DFT results

Compound  Symmetry  Functional  Result
orthorhombic Rb₂CdI₃Cl  No. 71  r2SCAN meta-GGA  conventional cell volume 578.0 Å³; number of formula units Z 2
tetragonal AgCuCdSiSe₄  No. 82  r2SCAN meta-GGA  volume of the unit cell 383.2 Å³; number of formula units Z 2